| Compound | Symmetry | Method | Remark | Result |
|---|---|---|---|---|
| Bi2CoAlO6 | P4/mmm, #123 | DFT-PBE | another spin order may be lower | total magnetic moment 0.55 μB/formula unit |
| NaCuAlF6 | P-31c, #163 | DFT-r2SCAN | - | magnetic moment 1.00 μB per formula unit |
| Nb2Re2Fe3 | P6/mmm, #191 | DFT-r2SCAN | - | total spin moment per formula unit 0.00 μB |
| rhombohedral BFO | R3c, #161 | LDA+U | - | magnetic moment per formula unit 0.00 μB |
| CuMnBiSe3 | P2_1/m, #11 | DFT-PBEsol | not the ground state | magnetic moment per formula unit 4.85 μB |
| ReWS3Se | P3m1, #156 | DFT-PBE | - | net moment 0.00 μB/formula unit |
| Ba2CdP2 | Cmc2_1, #36 | DFT-r2SCAN | - | net magnetic moment 0.00 μB per formula unit |
| TaNbS6 | P-1 | r2SCAN+rVV10 | - | magnetic moment 0.00 μB per formula unit |